Computed values

Task: estimate the PBE0 result for silicon replacing aluminum paired with chlorine replacing oxygen in sapphire (Al2O3) (remark: Cl_O–Si_Al(-2) has rearranged away from the named sites; the host may rearrange around Cl_O–Si_Al(-2); the host may rearrange around Cl_O(-1)).
Answer: binding energy (positive if they attract) (Cl_O(-1) + Si_Al(-1) → Cl_O–Si_Al(-2)) 2.29 eV

Q: What does r²SCAN give for Al on La's site next to Zr on La's site in hexagonal La2O3 [P-3m1] (remark: the host may rearrange around Al_La–Zr_La(+2))?
A: The binding energy (positive if they attract) (Al_La(+1) + Zr_La(+1) → Al_La–Zr_La(+2)) is 0.06 eV.

Q: What does r²SCAN give for an oxygen vacancy paired with nitrogen replacing oxygen in alpha-quartz GeO2 (remark: N_O–v_O(0) has rearranged away from the named sites)?
A: The binding energy (positive if they attract) (N_O(0) + v_O(0) → N_O–v_O(0)) is 1.20 eV.

Task: estimate the PBE0 result for Mg on Hf's site next to Si on Hf's site in monoclinic HfO2 [P21/c].
Answer: binding energy (positive if they attract) (Mg_Hf(-2) + Si_Hf(0) → Mg_Hf–Si_Hf(-2)) 0.60 eV

Q: What does HSE give for boron replacing carbon paired with boron replacing carbon in 4H-SiC?
A: The binding energy (positive if they attract) (B_C(0) + B_C(+1) → B_C–B_C(+1)) is 0.94 eV, the binding energy (positive if they attract) (B_C(0) + B_C(0) → B_C–B_C(0)) is 1.01 eV, the binding energy (positive if they attract) (B_C(-1) + B_C(0) → B_C–B_C(-1)) is 0.52 eV and the binding energy (positive if they attract) (B_C(-1) + B_C(-1) → B_C–B_C(-2)) is -0.47 eV.

Q: What does r²SCAN give for sulfur replacing oxygen paired with sulfur replacing oxygen in beta-Ga2O3?
A: The binding energy (positive if they attract) (S_O(0) + S_O(+2) → S_O–S_O(+2)) is 1.16 eV and the binding energy (positive if they attract) (S_O(0) + S_O(0) → S_O–S_O(0)) is -0.05 eV.

Task: estimate the HSE result for an indium vacancy paired with silicon replacing gallium in CuAu-I ordered InGaAs2 [P-4m2] (atomically ordered alloy) (remark: Si_Ga–v_In(-1) can rearrange into a lower defect; Si_Ga–v_In can rearrange into a lower defect; v_In can rearrange into a lower defect).
Answer: binding energy (positive if they attract) (Si_Ga(+1) + v_In(-2) → Si_Ga–v_In(-1)) 0.66 eV

Task: estimate the HSE result for a silicon vacancy paired with arsenic replacing silicon in zinc-blende SiGe (atomically ordered alloy) (remark: As_Si–v_Si(-1) can rearrange into a lower defect).
Answer: binding energy (positive if they attract) (Fermi level at mid-gap) 0.45 eV